DFT results

When C12H10Cl2CuN2O5 in P-1 is calculated with r2SCAN+rVV10, the energy above hull is 180 meV/atom, the cohesive energy is 5.02 eV/atom and the density is 2.02 g/cm³. We ran r2SCAN+rVV10 on C18H12F4MnN2O6 in P-1, #2 and found that its energy above hull is 283 meV/atom, its cohesive energy is 5.20 eV/atom and its density is 1.93 g/cm³. When CsLuMnSe3 in Cmcm, #63 is calculated with r2SCAN+rVV10, the energy above hull is 0.0 meV/atom, the cohesive energy is 4.48 eV/atom and the density is 5.68 g/cm³. We ran r2SCAN on Ga2(HPO3)3·4H2O in P2_1, #4 and found that its energy above hull is 3 meV/atom, its cohesive energy is 4.22 eV/atom and its density is 2.57 g/cm³. When CuNbO3 in P-1, #2 is calculated with r2SCAN, the energy above hull is 82 meV/atom, the cohesive energy is 5.86 eV/atom and the density is 5.45 g/cm³. When NaBeInBr4 in P2_1/m, #11 is calculated with r2SCAN+rVV10, the energy above hull is 11 meV/atom, the cohesive energy is 3.15 eV/atom and the density is 3.98 g/cm³. We ran r2SCAN+U on RbMnPO4 in P2_1, #4 and found that its energy above hull is 0.0 meV/atom and its density is 3.49 g/cm³. When Y2Ga3 in Cmcm, #63 is calculated with r2SCAN, the energy above hull is 0.0 meV/atom, the cohesive energy is 4.12 eV/atom and the density is 5.81 g/cm³. We ran r2SCAN+U on Sr4Fe4O11 in Pnnm, #58 and found that its energy above hull is 26 meV/atom and its density is 5.34 g/cm³. We ran r2SCAN+rVV10 on H3PO4 in P2_1/c, #14 and found that its energy above hull is 0.0 meV/atom, its cohesive energy is 4.38 eV/atom and its density is 2.15 g/cm³. In experiments on H3PO4 (P21/c), the cohesive energy is 4.2018 eV per atom (298 K) and the density is 1.99 g/cm³ (monoclinic, single crystal, 298 K, X-ray lattice constants). We ran r2SCAN+rVV10 on Tl2Y2PaS6 in C2/m, #12 and found that its energy above hull is 38 meV/atom, its cohesive energy is 5.27 eV/atom, its density is 5.39 g/cm³ and its formation energy with spin-orbit coupling is -1.722 eV/atom. When CeZnN2 in R-3m is calculated with r2SCAN, the energy above hull is 62 meV/atom, the cohesive energy is 4.69 eV/atom and the density is 5.71 g/cm³.